Formula & Symmetry & Method & Result \\
\hline
O$_{5}$Sr$_{2}$Y$_{2}$ & P-1 & r2SCAN & unit cell volume 306.5 Å³; number of formula units Z 2; volume per atom 17.03 Å³ \\
Ga$_{2}$MgSe$_{4}$ & Fd-3m & r2SCAN0 & conventional cell volume (56 atoms) 1261 Å³ \\
Mn2Co & I4/mmm & r2SCAN & unit cell volume 75.30 Å³; number of formula units Z 2 \\
HgKTeTl & F-43m & r2SCAN+rVV10 & unit cell volume 522.6 Å³; number of atoms in the cell 16 \\
ordered Ti$_{3}$Mo$_{0.5}$W$_{0.5}$Co$_{2}$ & I4/mmm & PBEsol & cell volume (24 atoms) 326.6 Å³; volume per atom 13.61 Å³ \\
CaRhSi & P4/nmm & r2SCAN+SOC & cell volume 117.2 Å³; number of atoms in the cell 6; volume per atom 19.54 Å³ \\
TiW2TaSi4 & Pmm2 & SevenNet-l3i5 (machine-learned potential) & cell volume V (Z = 1) 120.2 Å³ \\
Ba$_{3}$O$_{4}$Ra & Pm-3m & LDA & unit cell volume (Z = 1) 164.8 Å³ \\
Rb2InH5 & I4mm & HISS & cell volume 326.2 Å³; number of atoms in the cell 16; volume per atom 20.39 Å³ \\
SiZn$_{2}$ & Fm-3m & TM & unit cell volume (12 atoms) 193.5 Å³; volume per atom 16.13 Å³ \\
AsIn$_{4}$N$_{3}$ & P-43m & PET-OMAD-S (machine-learned potential) & unit cell volume (Z = 1) 146.0 Å³; volume per atom 18.25 Å³ \\
NbSbSe$_{2}$Te$_{2}$ & P-6m2 & PBE+D3(BJ) & cell volume V (6 atoms) 145.9 Å³; volume per atom 24.32 Å³ \\
Co2RuPtSi8 & Pmm2 & r2SCAN & unit-cell volume 166.4 Å³; number of formula units Z 1 \\
Mo$_{2}$PbTa$_{7}$ & P4/nmm & r2SCAN+rVV10 & unit cell volume 370.2 Å³; number of atoms in the cell 20 \\
pyrite-type P$_{2}$Pt & Pa-3 & PET-OMat-S (machine-learned potential) & unit cell volume (12 atoms) 189.7 Å³ \\
Mg$_{5}$Se$_{6}$Sr & C2/m & PET-OMAD-S+D3(BJ) (machine-learned potential) & conventional cell volume (24 atoms) 501.2 Å³ \\
AlBP$_{2}$ & P3m1 & PET-OMat-S (machine-learned potential) & volume of the conventional unit cell (4 atoms) 64.57 Å³ \\
AlHfIrRh & F-43m & r2SCAN & unit cell volume (Z = 4) 248.0 Å³; volume per atom 15.50 Å³ \\
GaNi$_{9}$Sb$_{2}$ & P4/mmm & r2SCAN & volume of the conventional unit cell (12 atoms) 144.5 Å³ \\
GaSe$_{2}$Y & R-3m & PBEsol & unit-cell volume (hexagonal axes, 12 atoms) 299.9 Å³ \\
InRh$_{4}$SnZn$_{2}$ & P4/mmm & r2SCAN & unit cell volume (Z = 1) 119.2 Å³; volume per atom 14.90 Å³ \\
AlCu$_{2}$S$_{2}$Se$_{2}$Tl & P1 & SevenNet-l3i5 (machine-learned potential) & unit cell volume (8 atoms) 179.1 Å³ \\
Hf3GaPbB3 & P321 & r2SCAN & volume of the conventional unit cell 720.0 Å³; number of atoms in the cell 48 \\
CScTi & F-43m & r2SCAN & volume of the unit cell 735.4 Å³; number of formula units Z 16 \\